Computed values

HSE06 hybrid DFT gives Fe4Ni5 (I4/mmm) (remark: doubtful: it relaxed to a cell whose proportions differ from the given one's by over 8%) a unit-cell volume of 210.9 Å³ and a number of formula units Z of 2. DFT (PBEsol) gives RaCoN3 (C2/m) a cell volume (Z = 4) of 383.2 Å³. r2SCAN+rVV10 predicts that BeMgSb₄ (F222) has a unit-cell volume (24 atoms) of 642.2 Å³. HSE06 hybrid DFT predicts that CdNa₂SiS₃Te (Cm) has a unit cell volume of 408.4 Å³, a number of formula units Z of 2 and a volume per atom of 25.52 Å³. DFT (PBEsol) predicts that cubic MoBaO₃ has a unit cell volume of 64.70 Å³, a number of atoms in the cell of 5 and a volume per atom of 12.94 Å³. r2SCAN meta-GGA gives MgGe28MoTe6Se24 (P1) a unit cell volume (Z = 1) of 1482 Å³. PET-MAD-S 1.6 (machine-learned potential) predicts that Ag₂RaCl₆ (Immm) has a cell volume (Z = 2) of 497.0 Å³. r2SCAN meta-GGA gives AlHgCuSe₃ (Cm) a volume of the unit cell (Z = 2) of 288.1 Å³. PBE+U gives K3MgMn2F9 (P4/mmm) a unit-cell volume of 221.8 Å³, a number of formula units Z of 1 and a volume per atom of 14.79 Å³. r2SCAN+U predicts that Bi2MnGaO6 (P1) has a conventional cell volume (Z = 1) of 124.1 Å³. DFT (PBEsol) predicts that VMgSbO₆ (Cm) has a conventional cell volume of 209.9 Å³ and a number of atoms in the cell of 18. PET-OMat-S (machine-learned potential) predicts that Co₂YSiAs (Fmm2) has a volume of the conventional unit cell (20 atoms) of 303.3 Å³. DFT (PBE) gives SnZnPSb (I2₁2₁2₁) a unit cell volume (16 atoms) of 442.6 Å³. r2SCAN meta-GGA gives BaVS₃ (barium vanadium sulfide) (P2₁/c) a cell volume (Z = 4) of 479.0 Å³. HSE12s gives AuPt₄Mn₅ (P4/mmm) (remark: not the ground state) a unit-cell volume (Z = 1) of 159.4 Å³ and a volume per atom of 15.94 Å³. r2SCAN meta-GGA predicts that FeHfP (Pnma) has a cell volume V of 168.6 Å³ and a number of atoms in the cell of 12. r2SCAN+rVV10 gives HgCaO₂ (R3̄m) a conventional cell volume (hexagonal axes, Z = 3) of 203.5 Å³ and a volume per atom of 16.96 Å³. r2SCAN meta-GGA gives MgCa₃N (Pm3̄m) a volume of the unit cell of 125.0 Å³ and a number of atoms in the cell of 5. r2SCAN meta-GGA predicts that Mo₂EuTlO₈ (P4/nnc) has a cell volume V of 371.8 Å³, a number of formula units Z of 2 and a volume per atom of 15.49 Å³. r2SCAN+U+rVV10 gives AlNi₂BiO₆ (P2₁) a conventional cell volume (Z = 4) of 441.6 Å³. r2SCAN meta-GGA gives MgEuH₄ (Cmc2₁) a unit cell volume of 280.6 Å³ and a number of formula units Z of 4. r2SCAN meta-GGA predicts that LiMoO2(PO4) (Fddd) has a unit cell volume (Z = 16) of 2043 Å³. r2SCAN meta-GGA predicts that Re₃Si (P4₂/n) has a conventional cell volume (32 atoms) of 450.9 Å³. TM predicts that Pd₂W (I4/mmm) has a unit-cell volume of 89.86 Å³, a number of atoms in the cell of 6 and a volume per atom of 14.98 Å³. DFT (PBEsol) predicts that Ir₃Hf₂Mg (P4/mmm) has a cell volume V of 98.48 Å³ and a number of formula units Z of 1. r2SCAN+rVV10 gives Nb₆Mg₃O₁₁ (P3̄m1) a unit cell volume of 235.0 Å³, a number of formula units Z of 1 and a volume per atom of 11.75 Å³. HSE12 gives Zn₄AuPtLa₂ (Amm2) a unit cell volume of 330.9 Å³ and a number of formula units Z of 2. PET-MAD-S 1.6 (machine-learned potential) predicts that zinc-blende cadmium selenide (F4̄3m) has a volume of the unit cell of 230.8 Å³ and a number of formula units Z of 4. r2SCAN+rVV10 predicts that Tl2PbMgBr6 (P21/c) has a unit-cell volume of 633.6 Å³ and a number of atoms in the cell of 20. r2SCAN meta-GGA gives LaCaO₂ (P3̄m1) a unit cell volume of 154.8 Å³ and a number of atoms in the cell of 8. DFT (PBEsol) gives BiYO₄ (P2/c) a conventional cell volume (Z = 2) of 156.0 Å³. PET-MAD-S 1.6+D3(BJ) (machine-learned potential) predicts that Cd6S3Se2Te (Cm) has a volume of the conventional unit cell (Z = 2) of 660.1 Å³.